tetragonal Cd4Ac4AsP3O4 [I4mm] by DFT-PBEsol → unit-cell volume 660.8 Å³, number of formula units Z 2
monoclinic SnSi2CO8 [C2] by DFT (r2SCAN) → unit-cell volume (Z = 2) 287.8 Å³, volume per atom 11.99 Å³
orthorhombic PtNiCo4Fe2B4 [Amm2] by DFT-PBEsol → unit-cell volume (Z = 2) 216.1 Å³, volume per atom 9.003 Å³
diaspore (AlO(OH)) [Pnma] by rev-vdW-DF2 → unit-cell volume 119.2 Å³, number of atoms in the cell 16
monoclinic Li2PbBr4 (lithium lead bromide) [C2/m] by TM (remark: doubtful: it relaxed to a cell whose proportions differ from the given one's by over 8%) → unit-cell volume 392.8 Å³, number of atoms in the cell 14
Mg5SSe4 [Immm] by PET-OMat-S (machine-learned potential) → unit-cell volume (20 atoms) 405.6 Å³
hexagonal Cr3N (chromium nitride) [P6_322] by DFT-PBEsol → unit-cell volume (8 atoms) 79.04 Å³
CoNi2Pd [P3m1] by MACE-MPA-0 (machine-learned potential) → unit-cell volume 48.99 Å³, number of atoms in the cell 4
tetragonal HfRuCrN3 (hafnium ruthenium chromium nitride) [I4mm] by DFT-PBEsol → unit-cell volume (Z = 2) 119.3 Å³
tetragonal Na4SSe [P4/mmm] by AM05 → unit-cell volume 150.4 Å³, number of formula units Z 1, volume per atom 25.07 Å³
orthorhombic V-Fe compound VFe5 [Cmmm] by PET-OMat-S (machine-learned potential) → unit-cell volume (Z = 2) 140.0 Å³
LiMgRhZn [F-43m] by DFT-PBEsol → unit-cell volume 227.0 Å³, number of formula units Z 4, volume per atom 14.19 Å³
LiCo2GaSe4 [I-42m] by DFT (r2SCAN) → unit-cell volume 355.0 Å³, number of formula units Z 2
monoclinic SrLiBiTe3 (strontium lithium bismuth telluride) [P2_1/m] by DFT (r2SCAN) → unit-cell volume (Z = 2) 399.3 Å³
trigonal Al2GaB3N6 [P3m1] by DFT (LDA) → unit-cell volume 97.39 Å³, number of formula units Z 1
fluorite-type Sn2Pt by MS-B86bl → unit-cell volume (Z = 4) 270.4 Å³
tetragonal Ag5Bi4S9 (silver bismuth sulfide) [I4/mmm] by r2SCAN+rVV10 → unit-cell volume 775.4 Å³, number of atoms in the cell 36, volume per atom 21.54 Å³
Ta6W5Mo [Immm] by DFT (r2SCAN) → unit-cell volume (24 atoms) 402.2 Å³, volume per atom 16.76 Å³
trigonal Si2GeSn [P3m1] by GFN1-xTB (tight binding) → unit-cell volume 98.17 Å³, number of formula units Z 1
monoclinic Ti-Nb-Co compound TiNbCo16 [C2/m] by DFT-PBEsol → unit-cell volume (Z = 2) 390.9 Å³
PdCu3 [P63/mmc] by hybrid DFT (HSE06) → unit-cell volume 102.3 Å³, number of atoms in the cell 8
In4S4TeSe [P1] by SCAN → unit-cell volume 243.9 Å³, number of atoms in the cell 10
orthorhombic Fe-Al compound FeAl [Imma] by PET-OMat-S (machine-learned potential) → unit-cell volume 99.91 Å³, number of atoms in the cell 8
fluorite-type Al2Au by DFT-PBE → unit-cell volume 222.3 Å³, number of atoms in the cell 12